Computed values

KCrS2 (R-3m) by HSE06 => optical permittivity ε_opt 5.87, refractive index 2.42, birefringence Δn 0.518, below-gap reflectance 0.173, high-frequency polarizability α∞ 12.1 Å³ per formula unit
NaO4TiY (Pbcm, orthorhombic) by HSE06 => optical permittivity ε_opt 3.77, refractive index 1.94, birefringence Δn 0.082, below-gap reflectance 0.102, high-frequency polarizability α∞ 9.98 Å³ per formula unit
PPbRbS4 (P212121, orthorhombic) by r²SCAN and r²SCAN+rVV10 => optical permittivity ε_opt 4.90, ε_ion 11.9, refractive index 2.21, birefringence Δn 0.337, below-gap reflectance 0.143, high-frequency polarizability α∞ 25.0 Å³ per formula unit
chromium niobate (I41md, tetragonal) by r²SCAN+U and HSE06 => optical permittivity ε_opt 5.39, ε_ion 47.0, refractive index 2.32, birefringence Δn 0.101, below-gap reflectance 0.158, high-frequency polarizability α∞ 9.28 Å³ per formula unit
Al2O3 (C2/m) by r2SCAN => optical permittivity ε_opt 2.66, ε_ion 4.86, refractive index 1.63, birefringence Δn 0.039, below-gap reflectance 0.057, high-frequency polarizability α∞ 4.66 Å³ per formula unit [expt.: Al2O3 (phase not stated): electronic permittivity 3.13 (square of refractive index), refractive index 1.76 (at 500 nm, bulk), size of the birefringence 0.008]
BaZnOSe (Cmcm) by HSE06 => optical permittivity ε_opt 4.95, refractive index 2.22, birefringence Δn 0.171, below-gap reflectance 0.144, high-frequency polarizability α∞ 11.4 Å³ per formula unit
HgMg3S4 (P-43m, cubic) by HSE06 => optical permittivity ε_opt 4.48, refractive index 2.12, birefringence Δn 0.000, below-gap reflectance 0.128, high-frequency polarizability α∞ 24.0 Å³ per formula unit
barium dititanate (C2/m, monoclinic) by HSE06 => optical permittivity ε_opt 4.67, refractive index 2.16, birefringence Δn 0.105, below-gap reflectance 0.135, high-frequency polarizability α∞ 13.4 Å³ per formula unit
O6VY3 (R-3, rhombohedral) by r²SCAN+U and HSE06 => optical permittivity ε_opt 3.81, ε_ion 8.51, refractive index 1.95, birefringence Δn 0.033, below-gap reflectance 0.104, high-frequency polarizability α∞ 15.7 Å³ per formula unit
Mg5Te4S (P3m1) by r²SCAN and r²SCAN+rVV10 => optical permittivity ε_opt 4.80, ε_ion 2.64, refractive index 2.19, birefringence Δn 0.023, below-gap reflectance 0.139, high-frequency polarizability α∞ 41.4 Å³ per formula unit
BaBiO6SbSr (P-1, triclinic) by r2SCAN => optical permittivity ε_opt 4.77, ε_ion 23.2, refractive index 2.18, birefringence Δn 0.031, below-gap reflectance 0.138, high-frequency polarizability α∞ 20.3 Å³ per formula unit
Bi(BF4)3 (P63/m) by r2SCAN => optical permittivity ε_opt 2.12, ε_ion 6.93, refractive index 1.45, birefringence Δn 0.032, below-gap reflectance 0.034, high-frequency polarizability α∞ 12.9 Å³ per formula unit
BaNbO6Sb (P-31c, trigonal) by r2SCAN => optical permittivity ε_opt 3.68, ε_ion 10.7, refractive index 1.92, birefringence Δn 0.249, below-gap reflectance 0.099, high-frequency polarizability α∞ 16.0 Å³ per formula unit
Mo4O15Y2 (P21/c, monoclinic) by r2SCAN => optical permittivity ε_opt 3.41, ε_ion 5.29, refractive index 1.85, birefringence Δn 0.052, below-gap reflectance 0.088, high-frequency polarizability α∞ 35.6 Å³ per formula unit
CsFeO8S2 (P-3, trigonal) by HSE06 => optical permittivity ε_opt 2.73, refractive index 1.65, birefringence Δn 0.053, below-gap reflectance 0.060, high-frequency polarizability α∞ 16.1 Å³ per formula unit
bismuth(III) carbonate (I213, cubic) by r2SCAN => optical permittivity ε_opt 3.36, refractive index 1.83, birefringence Δn 0.000, below-gap reflectance 0.086, high-frequency polarizability α∞ 21.9 Å³ per formula unit, wavenumber of the highest-lying longitudinal polar phonon 1526 cm⁻¹